Within r2SCAN meta-GGA, 9R lithium is found to have a resistivity times mean free path along worst axis of 9.86 ×10⁻¹⁶ Ω m².
Within r2SCAN meta-GGA, Y$_4$Ni$_2$GaGe$_4$ (C2/m) is found to have a resistivity times mean free path along worst axis of 42.1 ×10⁻¹⁶ Ω m².
Within r2SCAN meta-GGA, ScCr$_2$GeS$_6$ (R3) is found to have a resistivity times mean free path along worst axis of 112 ×10⁻¹⁶ Ω m² and a spin polarisation of current of -22 %.
Ti$_3$Rh$_2$Ga$_3$ (P$\bar{6}$2m) was studied in r2SCAN meta-GGA, where its resistivity times mean free path along worst axis equals 36.9 ×10⁻¹⁶ Ω m².
Within r2SCAN meta-GGA, Zr$_3$WMn$_8$ (P1) is found to have a resistivity times mean free path along worst axis of 42.2 ×10⁻¹⁶ Ω m² and a spin polarisation of current of 16 %.
Within r2SCAN meta-GGA, Ca$_2$MgPd$_3$As$_4$ (P$\bar{4}$m2) is found to have a resistivity times mean free path along worst axis of 32.7 ×10⁻¹⁶ Ω m².
ScHfPTe (R3m) was studied in r2SCAN meta-GGA, where its resistivity times mean free path along worst axis equals 212 ×10⁻¹⁶ Ω m².
Within r2SCAN+rVV10, Sr$_2$Au$_2$Bi$_3$ (C2/m) is found to have a resistivity times mean free path along worst axis of 51.3 ×10⁻¹⁶ Ω m².
Within r2SCAN meta-GGA, La$_2$Rh$_5$B$_4$ (Fmmm) is found to have a resistivity times mean free path along worst axis of 43.3 ×10⁻¹⁶ Ω m².
Within r2SCAN meta-GGA, tetragonal Cu2ZnAlS4 (No. 121) is found to have a resistivity times mean free path along worst axis of 85.3 ×10⁻¹⁶ Ω m².
Within r2SCAN meta-GGA, Sc$_3$Rh$_4$Cu (R$\bar{3}$m) is found to have a resistivity times mean free path along worst axis of 16.1 ×10⁻¹⁶ Ω m².
BaAgIn2Sn (I4mm) was studied in r2SCAN meta-GGA, where its resistivity times mean free path along worst axis equals 122 ×10⁻¹⁶ Ω m².
In6IrSe2S (P1) was studied in r2SCAN+rVV10, where its resistivity times mean free path along worst axis equals 123 ×10⁻¹⁶ Ω m².
Within r2SCAN meta-GGA, Sc$_6$TiIn$_5$ (Cmmm) is found to have a resistivity times mean free path along worst axis of 38.2 ×10⁻¹⁶ Ω m² and a spin polarisation of current of -31 %.
Within r2SCAN meta-GGA, BaSr5Zn6 (Cmmm) is found to have a resistivity times mean free path along worst axis of 18.4 ×10⁻¹⁶ Ω m².
SrScPt$_2$Ga (I$\bar{4}$m2) was studied in r2SCAN meta-GGA, where its resistivity times mean free path along worst axis equals 20.0 ×10⁻¹⁶ Ω m².
Mg$_5$PdAu$_4$ (P4/mmm) was studied in r2SCAN meta-GGA, where its resistivity times mean free path along worst axis equals 11.7 ×10⁻¹⁶ Ω m².
Within r2SCAN meta-GGA, Ca2Ni2GeSi (P4mm) is found to have a resistivity times mean free path along worst axis of 29.8 ×10⁻¹⁶ Ω m².
Pt$_6$Cu$_5$B (Immm) was studied in r2SCAN meta-GGA, where its resistivity times mean free path along worst axis equals 13.1 ×10⁻¹⁶ Ω m².
BaMgIn$_3$ (I4mm) was studied in r2SCAN meta-GGA, where its resistivity times mean free path along worst axis equals 41.0 ×10⁻¹⁶ Ω m².
Within r2SCAN meta-GGA, Ti$_3$Fe$_4$Ge$_2$Si$_2$ (Immm) is found to have a resistivity times mean free path along worst axis of 76.1 ×10⁻¹⁶ Ω m² and a spin polarisation of current of 1 %.
Rb$_2$AgPbCl$_6$ (P2$_1$/c) was studied in r2SCAN+rVV10, where its resistivity times mean free path along worst axis equals 73.9 ×10⁻¹⁶ Ω m².
Co$_3$Ir$_2$ (R$\bar{3}$m) was studied in r2SCAN meta-GGA, where its resistivity times mean free path along worst axis equals 10.1 ×10⁻¹⁶ Ω m² and its spin polarisation of current equals 24 %.
Within r2SCAN meta-GGA, LaAu$_{11}$Al (C2/m) is found to have a resistivity times mean free path along worst axis of 24.5 ×10⁻¹⁶ Ω m².